Calculated properties

1. LuPt₂B (lutetium platinum boride) (#180): DFT-r2SCAN ε″ (interband, 0.5 eV) 35, ε″ (interband, 0.75 eV) 36, ε″ (interband, 1 eV) 40, ε″ (interband, 1.25 eV) 31, ε″ (interband, 1.5 eV) 29, ε″ (interband, 2 eV) 17
2. Li7PuO6 (R3): DFT-r2SCAN E_hull 28 meV/atom, E_coh 4.54 eV/atom, mass density 4.60 g/cm^3, formation enthalpy with spin-orbit coupling -2.326 eV/atom
3. alpha-Zr₅Si₄: DFT-r2SCAN ΔSC 0.028 meV, λL 100 nm, superconducting coherence length 1400 nm, γ (with electron-phonon mass enhancement) 15 mJ/(K² mol of formula units), N(EF) for both spins 0.53 per eV per atom, Drude plasma frequency 2.3 eV
4. amorphous Nb2O5, F on O's site, mean over sites: DFT-HSE06 (remark: this method missed its lab check; a learned potential made the glass) vertical defect level above Ev, charge state 0 to +1 2.95 eV, E_CBM − ε_vert(0→+1) 1.38 eV
5. Ag₆MnSe₄ (silver manganese selenide) (#121): DFT-r2SCAN density of states at the Fermi level 0.015 per eV per atom
6. Mg5ZrIr6 (Cmmm): DFT-r2SCAN ρλ product along the least favorable axis 10.5 ×10⁻¹⁶ Ω m²
7. Ba-Rh-Pd compound Ba₁₂RhPd₆ (#148): DFT-r2SCAN ⟨q_Bader⟩(Ba) 1.01 e, ⟨q_Bader⟩(Rh) -1.84 e, ⟨q_Bader⟩(Pd) -1.71 e
8. BeB10CAs2 (Cm): the RPA on formation and cohesion (on r²SCAN's orbitals) ΔEf^RPA -0.07 eV/atom, RPA cohesive energy 5.21 eV/atom
9. Pd-Au-Bi compound Pd₂AuBi (#225): DFT-r2SCAN bulk modulus B 132 GPa
10. Ca₂Cu₃O₅ (calcium copper oxide) (#65): DFT-r2SCAN electron DOS effective mass 7.2 m₀, effective DOS Nc (T = 300 K) 4.8e+20 cm⁻³, separation between the lowest conduction band and the next one of the same spin 0.71 eV, hole effective mass mp* 0.77 m₀, density of states effective mass of holes 3.7 m₀, valence band effective density of states Nv at room temperature 1.8e+20 cm⁻³
11. Ba₂CaSnTe₄ (barium calcium tin telluride) (#10), p-type carriers: r²SCAN + SOC peak thermoelectric power factor per relaxation time at room temperature 19 ×10¹⁰ W/(m K² s), peak thermoelectric power factor per relaxation time at 600 K 26 ×10¹⁰ W/(m K² s), peak thermoelectric power factor per relaxation time at 900 K 27 ×10¹⁰ W/(m K² s)
12. CeScS3 (Cmcm): DFT-HSE06 calculated smallest valence-to-conduction band separation at the same k-point 1.71 eV
13. AgHg₂AlTe₄ (silver mercury aluminum telluride) (#121): DFT-r2SCAN calculated smallest valence-to-conduction band separation at the same k-point 0.50 eV
14. Rh2Zn6Ga (C2/m): DFT-r2SCAN Rh–Ga nearest-neighbor distance 2.50 Å, shortest Zn–Zn bond length 2.53 Å
15. Ca-Cu-Ga compound Ca₅Cu₂Ga (#140): DFT-r2SCAN ρ (I ∥ a) at room temperature 57 μΩ-cm, resistivity ρc at room temperature 60 μΩ-cm
16. YCuOS (#129), conduction electrons: r²SCAN + SOC peak thermoelectric power factor per relaxation time at room temperature 2.5 ×10¹⁰ W/(m K² s), peak thermoelectric power factor per relaxation time at 600 K 7.0 ×10¹⁰ W/(m K² s), peak thermoelectric power factor per relaxation time at 900 K 17 ×10¹⁰ W/(m K² s)
17. RbNa2LiCl4 (Cmcm): r²SCAN+rVV10 electron effective mass along b 0.43 m₀, electron effective mass along a 0.43 m₀, conduction-band effective mass along c 0.44 m₀
18. In₃GaP₄ (indium gallium phosphide) (#215), point defect P(In): r²SCAN with HSE06 band edges (2+/+) CTL above the VBM 0.95 eV, (2+/+) CTL below the CBM 0.62 eV, (+/0) CTL above the VBM 1.17 eV, (+/0) CTL below the CBM 0.40 eV
19. Ba2TcSi7O18 (P312): the spin-polarised Bethe-Salpeter equation (on G0W0's levels from HSE06) lowest d-d exciton energy (BSE) 3.57 eV
20. Sc₂Rh₅GaB₂ (scandium rhodium gallium boride) (#127): DFT-r2SCAN ħω_p 2.55 eV, square root of the mean-square Fermi velocity 3.65 ×10⁵ m/s, ρ·λ 29.6 ×10⁻¹⁶ Ω m², ħω_p,min 2.00 eV, ħω_p (max) 3.40 eV, figure of merit ρλ along the optimal transport axis 18.1 ×10⁻¹⁶ Ω m²
21. Y(CN₂)F (#11), p-type carriers: r²SCAN + SOC Seebeck coefficient at 900 K and a carrier concentration of 1e+18 cm⁻³ 754 uV/K, Seebeck coefficient at 900 K and a carrier concentration of 1e+19 cm⁻³ 556 uV/K, Seebeck coefficient at 900 K and a carrier concentration of 1e+20 cm⁻³ 360 uV/K, Seebeck coefficient at 900 K and a carrier concentration of 1e+21 cm⁻³ 183 uV/K
22. KGa(PO4)F (Pna21): DFT-r2SCAN calculated band-gap energy 5.26 eV
23. BaCr₂Nb₂O₁₁ (barium chromium niobium oxide) (#5): r²SCAN+U hole effective mass at 15° from the a axis 6.1 m₀, b-axis hole effective mass 18 m₀, m* of holes at 15° from the normal to (001) 25 m₀
24. Ir-Pt compound IrPt₄ (#87), +2% [110] uniaxial strain, lateral dimensions fixed: DFT-PBEsol (remark: without LO-TO splitting) ω_max(Γ) 174 cm-1